r2SCAN gives Ba3Sr2Au2 (C2/m) a field gradient Vzz (Sr) of 4.25 ×10²¹ V/m², a field gradient's asymmetry (Sr) of 0.00, a quadrupole coupling size (Sr) of 31.3 MHz and a highest NQR line (Sr) of 5.22 MHz.

r2SCAN gives L10 NiCu a field gradient Vzz (Ni) of -1.82 ×10²¹ V/m², a field gradient's asymmetry (Ni) of 0.00, a quadrupole coupling size (Ni) of 7.15 MHz, a highest NQR line (Ni) of 3.57 MHz, a field gradient Vzz (Cu) of -0.76 ×10²¹ V/m² and a field gradient's asymmetry (Cu) of 0.00.

r²SCAN+U gives perovskite YTiO3 (Pnma) a field gradient Vzz (Y) of -7.34 ×10²¹ V/m², a field gradient's asymmetry (Y) of 0.50, a field gradient Vzz (Ti) of 6.86 ×10²¹ V/m², a field gradient's asymmetry (Ti) of 0.66, a quadrupole coupling size (Ti) of 41.0 MHz and a highest NQR line (Ti) of 8.38 MHz.

r²SCAN+rVV10 predicts that K2PdAs2 (Cmcm) has a field gradient Vzz (As) of 13.7 ×10²¹ V/m², a field gradient's asymmetry (As) of 0.02, a quadrupole coupling size (As) of 103 MHz and a highest NQR line (As) of 51.3 MHz.

r2SCAN gives WIr8 (I4/mmm) a field gradient Vzz (W) of -2.54 ×10²¹ V/m² and a field gradient's asymmetry (W) of 0.00.

r2SCAN predicts that Ba2Ca(HPO4)2(H2PO4)2 (P2_1/c) has a field gradient Vzz (Ba) of 7.29 ×10²¹ V/m², a field gradient's asymmetry (Ba) of 0.82, a quadrupole coupling size (Ba) of 41.6 MHz, a highest NQR line (Ba) of 23.0 MHz, a field gradient Vzz (Ca) of -2.02 ×10²¹ V/m² and a field gradient's asymmetry (Ca) of 0.35.

r2SCAN gives Li2PbCeSe4 (P2/m) a field gradient Vzz (Pb) of 4.68 ×10²¹ V/m² and a field gradient's asymmetry (Pb) of 0.23.

r2SCAN predicts that Yb2Sn2O7 pyrochlore has a field gradient Vzz (Sn) of 10.8 ×10²¹ V/m² and a field gradient's asymmetry (Sn) of 0.00.

r2SCAN predicts that ordered Y2AgGa0.5Al0.5 (R-3m) has a field gradient Vzz (Al) of -0.09 ×10²¹ V/m², a field gradient's asymmetry (Al) of 0.00, a quadrupole coupling size (Al) of 0.318 MHz and a highest NQR line (Al) of 0.095 MHz.

r2SCAN gives Na2CeSbS4 (P2/m) a field gradient Vzz (Sb) of -1.28 ×10²¹ V/m², a field gradient's asymmetry (Sb) of 0.86, a quadrupole coupling size (Sb) of 16.8 MHz and a highest NQR line (Sb) of 4.56 MHz.

r2SCAN gives Ag2PdO2 (C2/m) a field gradient Vzz (Ag) of -4.79 ×10²¹ V/m², a field gradient's asymmetry (Ag) of 0.72, a field gradient Vzz (O) of -5.23 ×10²¹ V/m², a field gradient's asymmetry (O) of 0.45, a quadrupole coupling size (O) of 3.24 MHz and a highest NQR line (O) of 0.937 MHz.

r2SCAN predicts that Zr3Zn3Al (Imm2) has a field gradient Vzz (Al) of 2.13 ×10²¹ V/m², a quadrupole coupling size (Al) of 7.56 MHz and a highest NQR line (Al) of 2.26 MHz.

r2SCAN gives Nb2VW (P4/mmm) a field gradient Vzz (Nb) of -5.91 ×10²¹ V/m², a field gradient's asymmetry (Nb) of 0.49, a quadrupole coupling size (Nb) of 45.7 MHz, a highest NQR line (Nb) of 7.47 MHz, a field gradient Vzz (V) of 0.63 ×10²¹ V/m² and a field gradient's asymmetry (V) of 0.08.

r²SCAN+rVV10 predicts that Tl3La2AcSe6 (C2/m) has a field gradient Vzz (La) of 3.24 ×10²¹ V/m², a field gradient's asymmetry (La) of 0.09, a quadrupole coupling size (La) of 16.1 MHz, a highest NQR line (La) of 3.46 MHz, a field gradient Vzz (Ac) of 10.6 ×10²¹ V/m² and a field gradient's asymmetry (Ac) of 0.13.

r2SCAN predicts that Bi6CrO12 (R-3) has a field gradient Vzz (Bi) of -24.6 ×10²¹ V/m², a field gradient's asymmetry (Bi) of 0.73, a quadrupole coupling size (Bi) of 251 MHz, a highest NQR line (Bi) of 40.0 MHz, a field gradient Vzz (Cr) of 0.46 ×10²¹ V/m² and a field gradient's asymmetry (Cr) of 0.00.

r2SCAN gives Ca2Pt3Ge4 (Cmce) a field gradient Vzz (Ca) of -1.56 ×10²¹ V/m², a field gradient's asymmetry (Ca) of 0.90, a quadrupole coupling size (Ca) of 1.53 MHz and a highest NQR line (Ca) of 0.300 MHz.